{"compound": "hexagonal O11SrTa4", "space_group": "P6322, no. 182", "method": "r2SCAN", "conduction-band effective mass parallel to the ab plane [m0]": 9.9, "m_e* along c [m0]": 1.2}
{"compound": "tetragonal Ga2Ru2Sc", "space_group": "P4/mbm, no. 127", "method": "r2SCAN", "remark": "elastically unstable", "crystallographic density D_x [g/cc]": 8.49}
{"compound": "ScLiAlSn", "space_group": "Pmmm", "method": "HSE12s", "minimum optical phonon frequency ω_min at the Γ point (imaginary modes negative) [cm^-1]": 139.5}
{"compound": "fcc Sm", "method": "r2SCAN", "imaginary part of the interband dielectric function at 0.5 eV": 32, "imaginary part of the interband dielectric function at 0.75 eV": 35, "imaginary part of the interband dielectric function at 1 eV": 37, "imaginary part of the interband dielectric function at 1.25 eV": 39, "imaginary part of the interband dielectric function at 1.5 eV": 27, "imaginary part of the interband dielectric function at 2 eV": 17}
{"compound": "rhombohedral Al6As7B", "space_group": "R3m, no. 160", "system": "(0001) biaxial strain, ε = +2.25%", "method": "HSE06", "computed E_g [eV]": 0.90}
{"compound": "monoclinic Ag3AlSn", "space_group": "P21/m, no. 11", "method": "r2SCAN", "total DOS at the Fermi energy calculated with SOC [per eV per atom]": 0.32}
{"compound": "P63/mmc Ru2B3(10-12) on Fm-3m Al(100)", "method": "r2SCAN+rVV10", "separation work [J m⁻²]": 3.70, "d_min (film–substrate) [angstrom]": 2.14, "contact potential difference [eV]": 0.835}
{"compound": "Al4Ga2Sb5As", "space_group": "R3", "method": "HSE06", "frequency of the highest optical mode at Γ in the computed cell [cm^-1]": 329.3, "mixing energy relative to Al2GaSb3 and Al2GaAs3 in the R3 structure [meV per atom]": 4.362}
{"compound": "tetragonal N5PY3", "space_group": "I4/mcm, no. 140", "method": "r2SCAN", "atomic volume [Å³ per atom]": 12.2}
{"compound": "monoclinic BaCuNaO2", "space_group": "P2/c, no. 13", "method": "r2SCAN", "valence-band separation E_v1 − E_v2 [eV]": 0.00}
{"compound": "monoclinic Au2Ga8Rh", "space_group": "C2/m, no. 12", "method": "r2SCAN", "ħω_p (intraband, unscreened) [eV]": 5.81, "minimum unscreened plasma energy over polarizations [eV]": 5.49, "lowest plasmon energy [eV]": 14.43, "−ε_1/ε_2 at 633 nm": 0.71, "total solar absorptance of an opaque surface [%]": 26, "luminous transmittance of a 10 nm thick film [%]": 17}
{"compound": "orthorhombic C2H4Cl2", "space_group": "Pnma, no. 62", "method": "HSE06", "computed E_g [eV]": 6.87}